Simulation summary

We ran r2SCAN+rVV10 on the cesium cerium manganese sulfide Cs$_3$Ce$_3$MnS$_8$ [R$\bar{3}$m, No. 166] and found that its unit cell volume (hexagonal axes) is 1382 Å³, its number of atoms in the cell is 45 and its volume per atom is 30.72 Å³.
We ran r2SCAN on Mg$_3$HgS$_3$Se [P3m1, No. 156] and found that its volume of the conventional unit cell is 194.1 Å³ and its number of atoms in the cell is 8.
When Au2InAl3 [Fmm2] is calculated with PBEsol, the cell volume is 437.7 Å³ and the number of formula units Z is 4.
When TaNb4Sb2 [I4/mmm] is calculated with r2SCAN+rVV10, the cell volume V (Z = 2) is 275.7 Å³.
We ran r2SCAN on AgNO$_3$ (lunar caustic) [R3c, No. 161] and found that its volume of the conventional unit cell (hexagonal axes, Z = 6) is 377.1 Å³.
When rock-salt columbium carbide [Fm$\bar{3}$m, No. 225] is calculated with PET-OMATPES (a learned potential that was trained on r2SCAN), at its own relaxed structure and not DFT's, the volume of the unit cell (8 atoms) is 91.44 Å³.
We ran PBE on Ag$_2$KPS$_4$ [I$\bar{4}$2m, No. 121] and found that its volume of the conventional unit cell is 375.7 Å³ and its number of formula units Z is 2.
When the nickel zirconium oxide Ni$_2$ZrO$_5$ [Pbam, No. 55] is calculated with r2SCAN+U, the volume of the unit cell (Z = 4) is 315.8 Å³.
When intermetallic Zr$_2$Ag [Fmmm, No. 69] is calculated with PBE, the unit-cell volume is 256.7 Å³ and the number of atoms in the cell is 12.
When the hafnium tantalum antimonide Hf$_3$TaSb$_4$ [R3, No. 146] is calculated with r2SCAN+SOC, the unit cell volume (hexagonal axes, Z = 3) is 514.2 Å³.
When ScAl5N6 [P31m] is calculated with LDA, the volume of the unit cell is 129.1 Å³ and the number of atoms in the cell is 12.
We ran r2SCAN on the barium scandium rhodium fluoride Ba$_8$ScRh$_7$F$_{40}$ [P$\bar{1}$, No. 2] and found that its volume of the conventional unit cell is 801.4 Å³ and its number of formula units Z is 1.
We ran r2SCAN+U on PdSO$_4$ (palladous sulfate) [C2/c, No. 15] and found that its unit cell volume is 340.8 Å³, its number of atoms in the cell is 24 and its volume per atom is 14.20 Å³.
When Ra$_5$Te$_4$Se [I4/m, No. 87] is calculated with r2SCAN, the unit cell volume is 927.4 Å³ and the number of formula units Z is 2.
When cubic GeTiO$_3$ is calculated with LDA, the conventional cell volume is 55.33 Å³ and the number of atoms in the cell is 5.
We ran SevenNet-l3i5 (machine-learned potential) on HfSiN$_2$O [Cc, No. 9] and found that its unit cell volume is 306.7 Å³ and its number of atoms in the cell is 20.
When AlSb (aluminium antimonide) is calculated with PBE+D3(BJ), the volume of the conventional unit cell (Z = 4) is 235.7 Å³.
When the titanium tungsten aluminum carbide Ti$_3$W$_3$Al$_2$C$_4$ [P3m1, No. 156] is calculated with PBEsol, the unit-cell volume is 144.0 Å³ and the number of formula units Z is 1.
When SrAl$_2$S$_4$ (strontium thioaluminate) [I422, No. 97] is calculated with LDA, the unit cell volume is 307.4 Å³ and the number of formula units Z is 2.
When Sc$_2$O$_3$ (scandium sesquioxide) [R$\bar{3}$c, No. 167] is calculated with r2SCAN, the unit cell volume (hexagonal axes) is 353.5 Å³ and the number of formula units Z is 6.
We ran r2SCAN on ScYSi$_2$O$_4$N$_2$ [Pbca, No. 61] and found that its unit-cell volume (80 atoms) is 908.0 Å³.
We ran r2SCAN on Sc6Hf3Zr [P21/m] and found that its volume of the conventional unit cell is 472.0 Å³ and its number of formula units Z is 2.
We ran r2SCAN+D3(BJ) on Zr3SOSe3Te [Cm] and found that its cell volume is 455.0 Å³, its number of formula units Z is 2 and its volume per atom is 25.28 Å³.
When the zirconium nitride Zr$_6$N [P$\bar{3}$1m, No. 162] is calculated with r2SCAN, the cell volume (Z = 1) is 145.0 Å³.
When intermetallic LaAgSn$_2$ [Cmcm, No. 63] is calculated with r2SCAN, the volume of the conventional unit cell is 430.4 Å³ and the number of formula units Z is 4.
When the lithium vanadium hydride Li$_4$VH$_4$ [I4/m, No. 87] is calculated with PET-OMat-S (machine-learned potential) (remark: not the ground state; doubtful: it relaxed to a cell whose proportions differ from the given one's by over 8%), the volume of the conventional unit cell (Z = 2) is 171.4 Å³ and the volume per atom is 9.524 Å³.
When GeSH$_2$ [Cm, No. 8] is calculated with rVV10, the unit cell volume (Z = 2) is 152.0 Å³.
We ran PBEsol on Ga$_4$Cu$_2$As$_2$Se$_3$S [C2, No. 5] and found that its cell volume V (24 atoms) is 512.0 Å³.
We ran PBE on zinc-blende cadmium monosulfide and found that its volume of the unit cell is 209.2 Å³ and its number of formula units Z is 4.
When BeMgLaPN$_4$ [P3$_1$, No. 144] is calculated with r2SCAN, the unit-cell volume is 270.2 Å³ and the number of atoms in the cell is 24.
We ran r2SCAN+SOC on W2Ta2Si7Ge [I4mm] and found that its unit-cell volume is 338.7 Å³, its number of formula units Z is 2 and its volume per atom is 14.11 Å³.
When NiAs-type nickel monotelluride is calculated with PBEsol, the unit-cell volume is 70.72 Å³ and the number of atoms in the cell is 4.